{"formula": "TlHgInCl6", "sg": "P312, trigonal", "xc": "optB88-vdW", "remark": "doubtful: it relaxed to a cell whose proportions differ from the given one's by over 8%", "conventional cell volume [Å³]": 269.7, "number of formula units Z": 1}
{"formula": "Cu2MgGeSe4", "sg": "I-42m", "xc": "DFT-HSE06", "conventional cell volume (16 atoms) [Å³]": 365.3, "volume per atom [Å³]": 22.83}
{"formula": "Cd2SrAs2", "sg": "P-3m1", "xc": "DFT-r2SCAN", "conventional cell volume [Å³]": 129.8, "number of formula units Z": 1}
{"formula": "S", "sg": "P3121, trigonal", "xc": "DFT (LDA)", "remark": "doubtful: it relaxed to a cell whose proportions differ from the given one's by over 8%", "conventional cell volume [Å³]": 62.20, "number of atoms in the cell": 3}
{"formula": "NiCo6Ag", "sg": "P4/mmm, tetragonal", "xc": "DFT-PBEsol", "conventional cell volume (Z = 1) [Å³]": 89.30, "volume per atom [Å³]": 11.16}
{"formula": "Mo4Se5Te3", "sg": "P3m1, trigonal", "xc": "rVV10", "conventional cell volume [Å³]": 278.3, "number of formula units Z": 1, "volume per atom [Å³]": 23.19}
{"formula": "willemite-II Si3N4", "xc": "DFT-r2SCAN", "conventional cell volume (Z = 4) [Å³]": 267.4}
{"formula": "Ta2O5", "sg": "Pbam, orthorhombic", "xc": "DFT-PBE", "conventional cell volume (Z = 2) [Å³]": 249.6}
{"formula": "BaSnS2", "sg": "P21/c, monoclinic", "xc": "BEEF-vdW", "conventional cell volume [Å³]": 496.6, "number of formula units Z": 4}
{"formula": "Ca5La", "sg": "Amm2, orthorhombic", "xc": "DFT-r2SCAN", "conventional cell volume (Z = 2) [Å³]": 508.0}
{"formula": "Ba3Zr2S7", "sg": "P21/m, monoclinic", "xc": "r2SCAN+rVV10", "conventional cell volume (Z = 2) [Å³]": 632.4}
{"formula": "Rb3Rh4F16", "sg": "P-4m2", "xc": "DFT-r2SCAN", "conventional cell volume [Å³]": 373.1, "number of formula units Z": 1}
{"formula": "Cs2NaScH6", "sg": "Fm-3m, cubic", "xc": "DFT-PBEsol", "conventional cell volume [Å³]": 698.4, "number of formula units Z": 4}
{"formula": "ZrTi3VN5", "sg": "I4mm", "xc": "MACE-MPA-0 (machine-learned potential)", "conventional cell volume [Å³]": 202.2, "number of atoms in the cell": 20}
{"formula": "MnNbS4", "sg": "P2/m, monoclinic", "xc": "DFT (LDA)", "remark": "doubtful: it relaxed to a cell whose proportions differ from the given one's by over 8%", "conventional cell volume (Z = 1) [Å³]": 102.0}
{"formula": "Hf3ZrN2S2", "sg": "P3m1, trigonal", "xc": "MACE-MPA-0 (machine-learned potential)", "conventional cell volume [Å³]": 117.7, "number of formula units Z": 1, "volume per atom [Å³]": 14.71}
{"formula": "AlB2-type VB2", "sg": "P6/mmm, hexagonal", "xc": "DFT-PBEsol", "conventional cell volume [Å³]": 22.99, "number of formula units Z": 1, "volume per atom [Å³]": 7.662}
{"formula": "Ag7Pb3", "sg": "C2/m, monoclinic", "xc": "DFT-HSE06", "conventional cell volume [Å³]": 421.9, "number of atoms in the cell": 20}
{"formula": "L21 TaNi2Ga", "xc": "SevenNet-l3i5 (machine-learned potential)", "conventional cell volume (16 atoms) [Å³]": 214.0}
{"formula": "Ca3Al", "sg": "P-6m2, hexagonal", "xc": "BEEF-vdW", "conventional cell volume (4 atoms) [Å³]": 144.2}
{"formula": "Ra3GaSbO7", "sg": "I4mm, tetragonal", "xc": "DFT-r2SCAN", "conventional cell volume (24 atoms) [Å³]": 383.5}
{"formula": "MgFePt2", "sg": "P4/mmm", "xc": "DFT-r2SCAN", "conventional cell volume (4 atoms) [Å³]": 58.86, "volume per atom [Å³]": 14.72}
{"formula": "half-Heusler TiNiGe", "sg": "F-43m", "xc": "rSCAN", "conventional cell volume [Å³]": 176.7, "number of formula units Z": 4, "volume per atom [Å³]": 14.72}
{"formula": "KHCl2", "sg": "R-3m, rhombohedral", "xc": "DFT-PBEsol", "conventional cell volume (hexagonal axes) [Å³]": 363.5, "number of atoms in the cell": 12, "volume per atom [Å³]": 30.29}